Formula  Space group  Theory  Electronic DOS in a window of about ±0.2 eV centered on the Fermi energy [states/eV per atom]
Mg2LaPt  Cmcm, orthorhombic  r2SCAN meta-GGA  0.509